Computed values

According to r2SCAN+U shifted to the HSE06 gap, Ba1 Co4 Lu1 O7 (space group No. 9) has a 589 nm refractive index for polarization 14° off the c-axis of 2.32, a refractive index along the b axis at 589 nm of 2.40 and a principal refractive index at 589 nm (14° from a) of 2.68.
At the r2SCAN shifted to the HSE06 gap level, Ge1 Mg2 N4 Si1 (space group No. 31) shows a na(589 nm) of 2.11, a refractive index along the b axis at 589 nm of 2.05 and an index of refraction for c-polarized light (589 nm) of 2.08.
At the r2SCAN shifted to the HSE06 gap level, Cu2GeO3 (space group Cc) shows a refractive index at 589 nm nearly normal to the ab plane of 2.22, a refractive index along the b axis at 589 nm of 2.36 and a principal refractive index at 589 nm (8° from a) of 2.41.
At the r2SCAN+rVV10 shifted to the HSE06 gap level, I2 La2 Sn1 (space group No. 164) shows a n(E ⊥ c) at 589 nm of 1.89 and an index of refraction for c-polarized light (589 nm) of 3.08.
At the r2SCAN+rVV10 shifted to the HSE06 gap level, Br6 Li3 Y1 (space group No. 15) shows a refractive index at 589 nm nearly normal to the ab plane of 1.87, a principal refractive index at 589 nm (4° from a) of 1.89 and a refractive index along the b axis at 589 nm of 1.89.
According to r2SCAN+rVV10 shifted to the HSE06 gap, Ag1 Br6 K4 (space group No. 128) has a n(E ⊥ c) at 589 nm of 1.15 and an index of refraction for c-polarized light (589 nm) of 0.11.
At the r2SCAN+rVV10 shifted to the HSE06 gap level, Rb3KAu6S5 (space group P31m) shows a n(E ⊥ c) at 589 nm of 2.42 and an index of refraction for c-polarized light (589 nm) of 2.21.
According to r2SCAN+rVV10 shifted to the HSE06 gap, As2 Cd1 K4 (space group No. 166) has a n(E ⊥ c) at 589 nm of 2.48 and an index of refraction for c-polarized light (589 nm) of 3.64.
At the r2SCAN+U+rVV10 shifted to the HSE06 gap level, Fe(HF2)F2 (space group C2/c) shows a refractive index along the b axis at 589 nm of 1.53, a 589 nm refractive index for polarization 57° off the c-axis of 1.54 and a principal refractive index at 589 nm (25° from a) of 1.61.
According to r2SCAN shifted to the HSE06 gap, Ag2 Li1 Pa1 S4 (space group No. 10) has a 589 nm refractive index for polarization 33° off the c-axis of 3.00, a refractive index along the b axis at 589 nm of 3.35 and a principal refractive index at 589 nm (16° from a) of 3.50.
At the r2SCAN+rVV10 shifted to the HSE06 gap level, Na2LaBiTe4 (space group P2/m) shows a refractive index at 589 nm nearly normal to the ab plane of 3.44, a principal refractive index at 589 nm (5° from a) of 3.78 and a refractive index along the b axis at 589 nm of 4.01.
According to r2SCAN+rVV10 shifted to the HSE06 gap, C₇H₃AgN₂O₂S (space group No. 14) has a 589 nm refractive index for polarization 40° off the c-axis of 1.66, a principal refractive index at 589 nm (33° from a) of 2.25 and a refractive index along the b axis at 589 nm of 2.30.
At the r2SCAN shifted to the HSE06 gap level, Ba3 Cu2 O10 Pt1 Y2 (space group No. 12) shows a 589 nm refractive index for polarization 45° off the c-axis of 2.05, a refractive index along the b axis at 589 nm of 2.06 and a principal refractive index at 589 nm (30° from a) of 2.19.
At the r2SCAN shifted to the HSE06 gap level, Pb4Eu3BiO14 (space group R-3m) shows a n(E ⊥ c) at 589 nm of 2.29 and an index of refraction for c-polarized light (589 nm) of 2.32.
At the r2SCAN shifted to the HSE06 gap level, CdSiAsP (space group Cc) shows a 589 nm refractive index for polarization 24° off the c-axis of 3.61, a refractive index along the b axis at 589 nm of 3.63 and a principal refractive index at 589 nm (61° from a) of 3.71.
According to r2SCAN shifted to the HSE06 gap, O8 P2 Rb2 Sn1 (space group No. 147) has a n(E ⊥ c) at 589 nm of 1.59 and an index of refraction for c-polarized light (589 nm) of 1.60.
At the r2SCAN+U shifted to the HSE06 gap level, Ca1 Ce1 Cl6 In1 (space group No. 163) shows a n(E ⊥ c) at 589 nm of 1.69 and an index of refraction for c-polarized light (589 nm) of 1.68.
According to r2SCAN shifted to the HSE06 gap, H3 La2 O9 P3 (space group No. 62) has a na(589 nm) of 1.72, a refractive index along the b axis at 589 nm of 1.70 and an index of refraction for c-polarized light (589 nm) of 1.70.
According to r2SCAN+rVV10 shifted to the HSE06 gap, Pb1 Rb1 Sb1 (space group No. 186) has a n(E ⊥ c) at 589 nm of 4.28 and an index of refraction for c-polarized light (589 nm) of 2.76.
According to r2SCAN shifted to the HSE06 gap, B2 Ba1 O6 Sr2 (space group No. 12) has a 589 nm refractive index for polarization 8° off the c-axis of 1.70, a refractive index along the b axis at 589 nm of 1.74 and a refractive index nearly perpendicular to (100) at a wavelength of 589 nm of 1.76.
At the r2SCAN+rVV10 shifted to the HSE06 gap level, Rb2CoCrSe4 (space group Fddd) shows a na(589 nm) of 2.96, a refractive index along the b axis at 589 nm of 2.28 and an index of refraction for c-polarized light (589 nm) of 2.50.
According to r2SCAN+rVV10 shifted to the HSE06 gap, Cl5 Pu1 Sc1 (space group No. 15) has a principal refractive index at 589 nm (55° from a) of 1.43, a refractive index along the b axis at 589 nm of 1.58 and a 589 nm refractive index for polarization 33° off the c-axis of 1.83.
At the r2SCAN+rVV10 shifted to the HSE06 gap level, Cs2 Eu1 Sb2 Sr1 (space group No. 115) shows a n(E ⊥ c) at 589 nm of 2.69 and an index of refraction for c-polarized light (589 nm) of 2.65.
According to r2SCAN+rVV10 shifted to the HSE06 gap, Mn1 Se3 Ti1 (space group No. 11) has a 589 nm refractive index for polarization 24° off the c-axis of 3.66, a refractive index along the b axis at 589 nm of 4.35 and a principal refractive index at 589 nm (11° from a) of 4.59.